DFT results

At the r2SCAN level, Mn3Al9Si in P63/mmc shows a cell volume V (Z = 2) of 370.8 Å³ and a volume per atom of 14.26 Å³.
According to PBEsol, CuPtCo in Imm2, No. 44 has a cell volume V of 74.68 Å³ and a number of formula units Z of 2.
According to MACE-MPA-0 (machine-learned potential), B2 AlPd has a cell volume V of 28.71 Å³ and a number of atoms in the cell of 2.
At the LDA level, ZnMgBa in P4/nmm, No. 129 shows a cell volume V of 168.5 Å³, a number of atoms in the cell of 6 and a volume per atom of 28.08 Å³.
According to r2SCAN, AlCo in R3̄m, No. 166 has a cell volume V (hexagonal axes, 6 atoms) of 67.36 Å³.
According to r2SCAN, IrB in P4/nmm, No. 129 has a cell volume V of 42.74 Å³ and a number of atoms in the cell of 4.
At the r2SCAN level, Al₁₀CoMn₃ in P6₃/mmc, No. 194 shows a cell volume V (28 atoms) of 401.2 Å³.
At the PET-OMat-S (machine-learned potential) level, Cs in Im-3m shows a cell volume V of 229.4 Å³, a number of atoms in the cell of 2 and a volume per atom of 114.7 Å³.